DFT results

Compound	Space group	System	Theory	Remark	Result
Ga3AlAs4	Cm	-	DFT-r2SCAN	-	softest optical mode frequency at q = 0 (negative if unstable) 57.39 cm-1
Sn₃RhLa	P2/m, No. 10	-	DFT-r2SCAN	-	450 nm reflectance 45 %; 550 nm reflectance 46 %; 633 nm reflectance 49 %; 650 nm reflectance 49 %
ordered In₀.₅Ga₀.₅P	Pmm2, No. 25	-	DFT-HSE06	-	mean density of states in a window of roughly ±0.2 eV centred on EF 0.290 states/eV per atom; mean magnitude of the group velocity on the Fermi surface 13.75 10⁵ m/s
HfCrAgS₄	Imma, No. 74	(101) slab, top layer half a plane of Cr, then Ag, from the bulk band edges	DFT-HSE06	-	surface electron affinity χ 3.63 eV
TlInCl4	I41/amd	-	r²SCAN+rVV10	-	mean atoms-in-molecules (AIM) charge on Tl 0.80 e; mean atoms-in-molecules (AIM) charge on In 1.68 e; mean atoms-in-molecules (AIM) charge on Cl -0.62 e
Zn₃S₂Se	P3m1, No. 156	(112̄0) slab, slab thickness = 5.8 Å	DFT-r2SCAN	-	surface ionization energy 6.14 eV
Cu₃KSe₂	C2/m, No. 12	-	DFT-r2SCAN	has imaginary modes	ε_inf 8.33; refraction index 2.89; birefringence Δn 0.523; electronic zero-frequency reflectivity R(0) 0.236; high-frequency polarizability α∞ 20.0 Å³ per formula unit; highest polar LO phonon frequency 223 cm-1
Pd₃Sr₂AsP₂	Immm, No. 71	-	DFT-r2SCAN	-	4d orbital population per Pd atom (occupied states) 9.3; EF-referenced center of mass of the occupied Pd 4d partial DOS -3.13 eV; 4s orbital population per As atom (occupied states) 1.7; EF-referenced center of mass of the occupied As 4s partial DOS -11.33 eV; 4p orbital population per As atom (occupied states) 4.0; EF-referenced center of mass of the occupied As 4p partial DOS -3.36 eV
2H delafossite GaCuO₂	-	-	RPA@r²SCAN	-	ΔHf -1.58 eV per atom
Nb₈TaTi₂	C2/m, No. 12	-	DFT-r2SCAN	-	unscreened free-carrier plasma energy ħω_p 4.58 eV; smallest eigenvalue of the unscreened plasma frequency tensor 4.48 eV; lowest plasmon energy 10.87 eV; plasmonic quality factor −ε1/ε2 at 633 nm 0.39; solar-weighted absorptance of an optically thick sample 31 %; T_vis of a 10 nm film 26 %
Ta₂Zr₃Nd	P4/mmm, No. 123	-	DFT-r2SCAN	4f moments left out	magnetic moment per atom 0.00 μB per atom
P6/mmm ScB2(0001) on F-43m InP(111)A, fit 2	-	-	r²SCAN+rVV10 with HSE06 band edges	this method failed a lab check: a barrier's change between two metals on one substrate	n-type SBH 0.677 eV; p-type SBH 0.705 eV
Co3Sr on amorphous Al2O3	-	-	DFT-r2SCAN	a learned potential made the glass; this method failed a lab check: effective work function on HfO₂	eWF 3.271 eV
theta-Al₂O₃	-	N-F pair (N_{O}–F_{O})	DFT-HSE06	-	(2+/+) CTL above the VBM 0.76 eV; (2+/+) CTL below the CBM 5.81 eV; (+/0) CTL above the VBM 1.83 eV; (+/0) CTL below the CBM 4.74 eV; (0/2-) CTL above the VBM 6.47 eV; (0/2-) CTL below the CBM 0.10 eV
ScRh3 on GaN(000-1)	-	-	r²SCAN with HSE06 band edges	this method failed its lab check	n-type SBH -0.07 eV; p-type SBH 3.22 eV
C₂₂H₂₆O₄	P1̄, No. 2	-	r²SCAN+rVV10 shifted to the HSE06 gap	-	refractive index for 589 nm light polarised at an angle of 49° to the a-axis 1.58; refractive index at 589 nm at 17° to the c axis 1.70; n (λ = 589 nm, E at 34° to b) 2.24